## rhombohedral TlBiS<sub>2</sub> [R-3m, no. 166]
r2SCAN results
volume of the conventional unit cell (hexagonal axes, Z = 3): 327.8 Å³
volume per atom: 27.32 Å³

## rhombohedral AlNi [R-3m, no. 166]
SevenNet-0 (machine-learned potential) results
conventional cell volume (hexagonal axes, Z = 3): 72.12 Å³

## Rh2HfAl [Fm-3m]
r2SCAN results
volume of the conventional unit cell: 245.6 Å³
number of atoms in the cell: 16
volume per atom: 15.35 Å³

## tetragonal HfZr<sub>2</sub>Zn<sub>3</sub> [P4/mmm, no. 123]
PBEsol results
cell volume: 105.9 Å³
number of atoms in the cell: 6

## TaV<sub>2</sub> Laves phase [Fd-3m, no. 227]
r2SCAN+D3(BJ)-ATM results
unit cell volume: 354.7 Å³
number of formula units Z: 8

## CsCl-type LaHg
CHGNet 0.3.0 (machine-learned potential) results
unit cell volume: 60.40 Å³
number of atoms in the cell: 2

## tetragonal ZrMoC<sub>2</sub> [P4/mmm, no. 123]
r2SCAN results
unit cell volume (Z = 1): 46.32 Å³

## cubic YSc<sub>3</sub>O<sub>6</sub> [Ia-3, no. 206]
HSEsol results
unit cell volume (Z = 8): 983.2 Å³

## monoclinic Al<sub>2</sub>Ge<sub>2</sub>Te<sub>7</sub> [C2/m, no. 12]
PET-OMat-S (machine-learned potential) results
unit cell volume (22 atoms): 711.4 Å³

## tetragonal ordered Zr<sub>0.5</sub>Ti<sub>0.5</sub>S<sub>2</sub> [P-4m2, no. 115]
PBE results
conventional cell volume: 118.0 Å³
number of atoms in the cell: 6

## rhombohedral La<sub>6</sub>IrO<sub>12</sub> [R-3, no. 148]
r2SCAN results
unit cell volume (hexagonal axes, 57 atoms): 913.7 Å³
volume per atom: 16.03 Å³

## monoclinic ordered KAuSe<sub>0.25</sub>S<sub>0.75</sub> [Pm, no. 6]
r2SCAN+SOC results
unit-cell volume: 378.6 Å³
number of atoms in the cell: 12
volume per atom: 31.55 Å³

## tetragonal CaNi<sub>2</sub>Sb<sub>2</sub> [I4/mmm, no. 139]
PBEsol results
volume of the unit cell: 197.9 Å³
number of formula units Z: 2

## tetragonal AuMg<sub>4</sub> [I4/mmm, no. 139]
PET-MAD-S 1.6 (machine-learned potential) results
remark: doubtful: it relaxed to a cell whose proportions differ from the given one's by over 8%
cell volume: 201.0 Å³
number of formula units Z: 2

## CaNiC2 [Amm2]
MACE-MPA-0 (machine-learned potential) results
volume of the unit cell (Z = 2): 104.2 Å³
volume per atom: 13.02 Å³

## tetragonal CaFeO<sub>4</sub> [I4<sub>1</sub>/a, no. 88]
r2SCAN+rVV10 results
unit cell volume (24 atoms): 289.1 Å³

## trigonal CsScCdCl<sub>6</sub> [P312, no. 149]
LDA results
volume of the conventional unit cell (Z = 1): 276.1 Å³

## tetragonal Hg<sub>2</sub>ZnSeTe<sub>2</sub> [I-4m2, no. 119]
PBE results
cell volume: 387.8 Å³
number of atoms in the cell: 12
volume per atom: 32.32 Å³

## triclinic Y<sub>2</sub>SiO<sub>4</sub>(CO<sub>3</sub>) [P-1, no. 2]
r2SCAN results
unit cell volume: 251.2 Å³
number of atoms in the cell: 22

## tetragonal Mn<sub>5</sub>Co<sub>3</sub>PtNi [P4mm, no. 99]
PBEsol results
volume of the conventional unit cell: 119.7 Å³
number of formula units Z: 1

## triclinic C<sub>12</sub>H<sub>11</sub>Br<sub>2</sub>HgN<sub>9</sub>O [P-1, no. 2]
r2SCAN+rVV10 results
volume of the conventional unit cell: 847.4 Å³
number of atoms in the cell: 72

## monoclinic In<sub>2</sub>MnHfTiS<sub>6</sub> [C2, no. 5]
r2SCAN results
unit cell volume: 501.0 Å³
number of formula units Z: 2

## monoclinic LiVF<sub>6</sub> [P2<sub>1</sub>, no. 4]
r2SCAN+U+rVV10 results
unit cell volume: 195.8 Å³
number of formula units Z: 2

## BaIn6Si2 [P4/mmm]
PBEsol results
cell volume V (Z = 1): 226.4 Å³
volume per atom: 25.15 Å³

## monoclinic HfZrMoO<sub>6</sub> [Cm, no. 8]
r2SCAN results
unit cell volume: 201.1 Å³
number of atoms in the cell: 18
volume per atom: 11.17 Å³

## YSbS [I4/mmm]
r2SCAN+rVV10 results
conventional cell volume (Z = 4): 283.7 Å³
volume per atom: 23.64 Å³

## Sr2SbTe2F3 [P4/nmm]
rev-vdW-DF2 results
unit cell volume: 383.5 Å³
number of formula units Z: 2

## Pb2RuTaO6 [P4/mmm]
LDA results
remark: doubtful
unit-cell volume (Z = 1): 124.2 Å³

## orthorhombic VTaSi<sub>2</sub> [Immm, no. 71]
PBE results
volume of the conventional unit cell: 115.7 Å³
number of formula units Z: 2
volume per atom: 14.46 Å³

## La3Pt2 [P4/mbm]
PBE results
conventional cell volume (Z = 2): 273.3 Å³

## alpha-Mg<sub>2</sub>V<sub>2</sub>O<sub>7</sub> [P2<sub>1</sub>/c, no. 14]
r2SCAN results
unit cell volume (Z = 4): 514.8 Å³

## monoclinic InGaY<sub>4</sub>Sb<sub>6</sub> [Cm, no. 8]
MACE-MPA-0 (machine-learned potential) results
cell volume V: 853.7 Å³
number of formula units Z: 2